Calculated properties

* rhombohedral B5N2P2As in #160: AM05 conventional cell volume (hexagonal axes) 294.4 Å³, number of formula units Z 3, volume per atom 9.813 Å³
* nitratine (sodium nitrate) in #167: DFT-PBEsol conventional cell volume (hexagonal axes, 30 atoms) 375.3 Å³, volume per atom 12.51 Å³
* cubic Mo (molybdenum) in #229: DFT-PBEsol conventional cell volume (2 atoms) 30.64 Å³, volume per atom 15.32 Å³
* rhombohedral vanadium(III) oxide: SevenNet-0 (machine-learned potential) (remark: doubtful: it relaxed to a cell whose proportions differ from the given one's by over 8%) conventional cell volume (hexagonal axes, Z = 6) 322.0 Å³
* orthorhombic In2Al3P3S3 in #25: DFT-PBEsol conventional cell volume 252.3 Å³, number of atoms in the cell 11
* monoclinic Rb2TcBr2I4 in #12: DFT-PBEsol conventional cell volume (Z = 2) 625.8 Å³
* orthorhombic TiTaAl6 in #65: DFT (r2SCAN) conventional cell volume (Z = 2) 250.1 Å³
* triclinic Bi3MnNb12O36 in #1: DFT (r2SCAN) conventional cell volume 669.8 Å³, number of formula units Z 1